Computed values

Th2NiC2 in I4/mmm by r²SCAN => unit cell volume 174.9 Å³, number of formula units Z 2
Ta2O5 in Cmmm, No. 65 by MACE-MPA-0 (machine-learned potential) => unit cell volume (14 atoms) 198.8 Å³
CaNi4Ga3 in R-3m by r²SCAN => unit cell volume (hexagonal axes, Z = 3) 353.2 Å³, volume per atom 14.71 Å³
Al2SeS in Pmn2_1, No. 31 by r2SCAN+D3(BJ) => unit cell volume 194.4 Å³, number of atoms in the cell 8
CrB-type HfAl in Cmcm by PET-OMAD-S (machine-learned potential) => unit cell volume 148.4 Å³, number of formula units Z 4
AuGaGeO5 in P-1, No. 2 by r²SCAN => unit cell volume (Z = 2) 190.9 Å³
GeSi7 in Pmm2, No. 25 by GGA-PBEsol => unit cell volume 162.9 Å³, number of formula units Z 1, volume per atom 20.36 Å³
ScMg2Ga6 in P6/mmm, No. 191 by r²SCAN => unit cell volume 159.8 Å³, number of atoms in the cell 9
Y2Ru5Ga9 in I4/mmm, No. 139 by r²SCAN => unit cell volume 503.7 Å³, number of formula units Z 2
W3Ta2MoB2P2 in Pm, No. 6 by PET-OMAD-S (machine-learned potential) (remark: doubtful: it relaxed to a cell whose proportions differ from the given one's by over 8%) => unit cell volume 129.5 Å³, number of formula units Z 1
Ti4Fe in I4/m, No. 87 by r²SCAN => unit cell volume (Z = 2) 155.4 Å³, volume per atom 15.54 Å³
In4N2AsSb in Pmm2, No. 25 by TM => unit cell volume (8 atoms) 178.5 Å³
AgTaO3 in R-3c, No. 167 by LAK => unit cell volume (hexagonal axes) 375.8 Å³, number of formula units Z 6
MnP2 in P6/mmm, No. 191 by MS0 (remark: not the ground state; doubtful: this method may have relaxed the cell to another structure than the given one) => unit cell volume 47.32 Å³, number of atoms in the cell 3, volume per atom 15.77 Å³
CsCdP in P6_3/mmc, No. 194 by PET-OMAD-S (machine-learned potential) => unit cell volume (6 atoms) 190.7 Å³
ThCr2Si2-type SrPd2Sb2 in I4/mmm, No. 139 by revTPSS => unit cell volume (10 atoms) 232.4 Å³
YHO in Pnma, No. 62 by r2SCAN+D4 => unit cell volume (Z = 4) 148.8 Å³
Li3Sb in Immm, No. 71 by r²SCAN => unit cell volume (8 atoms) 140.2 Å³
Tl2Cd3PoTe3 in P-3m1, No. 164 by r2SCAN+rVV10 => unit cell volume 623.3 Å³, number of atoms in the cell 18, volume per atom 34.63 Å³
SrSnV2O8 in P-3m1, No. 164 by GGA-PBEsol => unit cell volume (12 atoms) 184.1 Å³
Ta4Fe2N in Fd-3m, No. 227 by r²SCAN => unit cell volume (Z = 16) 1571 Å³
Ca26RuC27Se9 in P3m1, No. 156 by HSE => unit cell volume (Z = 1) 1183 Å³
SrCu2In5 in C2/m, No. 12 by LDA => unit cell volume (Z = 2) 346.9 Å³
MnTiO4 in P2/c by r2SCAN+U => unit cell volume (12 atoms) 116.5 Å³
CrPt9Sn2 in P4/mmm, No. 123 by r²SCAN => unit cell volume 189.8 Å³, number of formula units Z 1
2H delafossite AgAlO2 by GGA-PBEsol => unit cell volume 87.62 Å³, number of atoms in the cell 8
Sc3AsTe in P2_1/m, No. 11 by PET-OMat-S (machine-learned potential) => unit cell volume (Z = 2) 228.0 Å³, volume per atom 22.80 Å³
Tm6MnBi2 in P-62m, No. 189 by r²SCAN => unit cell volume 245.4 Å³, number of atoms in the cell 9, volume per atom 27.27 Å³
Mn4SnSiO8 in I-4m2 by PBE+U => unit cell volume (28 atoms) 332.6 Å³
TlInV2O6 in R3, No. 146 by GGA-PBEsol => unit cell volume (hexagonal axes) 721.5 Å³, number of atoms in the cell 30
Sn2AsI in R-3m, No. 166 by r2SCAN+rVV10+SOC => unit cell volume (hexagonal axes) 363.7 Å³, number of formula units Z 3
NdCu3Al4O12 in Im-3 by r2SCAN+U => unit cell volume (40 atoms) 366.4 Å³